We ran PBEsol+DMFT on NbSn₂ (I4/mmm, no. 139) and found that its electronic heat capacity coefficient is 3.030 mJ/(mol K²).
We ran r2SCAN on Y₆Ag₅Al (Cmmm, no. 65) and found that its energy above the hull (EAH) is 3 meV per atom, its E_coh per atom is 3.90 eV atom⁻¹, its total density of states (TDOS) at EF is 0.59 per eV per atom, its bare Sommerfeld coefficient is 16.6 mJ/(mol K²) and its theoretical density is 6.37 g/cm3.
We ran r2SCAN+U on In2CrF6 (P-1) and found that its phonon contribution to the entropy (T = 50 K) is 26.1 J/(mol K), its phonon contribution to the entropy (T = 100 K) is 78.3 J/(mol K), its phonon contribution to the entropy (T = 200 K) is 176.4 J/(mol K), its phonon contribution to the entropy (T = 298 K) is 250.2 J/(mol K), its phonon contribution to the entropy (T = 600 K) is 396.0 J/(mol K) and its phonon contribution to the entropy (T = 1000 K) is 508.5 J/(mol K).
When Ni₁₂CuGa₃ (P4/mmm, no. 123) is calculated with r2SCAN, the energy above the hull (EAH) is 20 meV per atom, the E_coh per atom is 4.45 eV atom⁻¹, the total density of states (TDOS) at EF is 0.64 per eV per atom, the bare Sommerfeld coefficient is 24.0 mJ/(mol K²) and the theoretical density is 9.23 g/cm3.